| Formula | Space group | Method | Remark | Total spin moment [μB/formula unit] |
|---|---|---|---|---|
| CaPaS₆U | P3̄1c | r2SCAN+rVV10 | - | 1.00 |
| BaGa₂La₂O₈Pb | P2/m | DFT (r2SCAN) | - | 0.00 |
| CdMn3Te4 | P-3m1 | r2SCAN+rVV10 | not the ground state | 14.33 |
| BaLi₁₂Sn | Fm3̄c | DFT (r2SCAN) | - | 1.7 |
| Be₃MoN₄ | P4̄3m | hybrid DFT (HSE06) | - | 0.00 |
| Hg₂I₈Mo₃ | P1̄ | vdW-DF3-opt2 | - | 0.00 |
| ScHS | P-6m2 | HSEsol | - | 0.00 |
| Al₂Co₂Ni | R3m | hybrid DFT (HSE06) | another spin order may be lower | 3.85 |
| AgBr₆KSc | C2 | r2SCAN+rVV10 | - | 0.00 |
| UAl3 | Pm-3m | rVV10 | in its own antiferromagnetic order | 0.00 |
| Gd3Pd20P6 | Fm-3m | PBE+U | another spin order may be lower | 21.52 |
| InO₃V | C2 | r2SCAN+U | the magnetic order is undecided | 2.0 |
| VW | Cmmm | DFT-PBEsol | - | 0.00 |
| Be₃₆C₂₈Mg₂Ta₉ | P4/mmm | DFT (r2SCAN) | - | 0.00 |
| LiNSn | R3m | vdW-DF-cx | - | 0.00 |
| Al₃CoLi₄O₈ | R3̄m | DFT (r2SCAN) | - | 0.00 |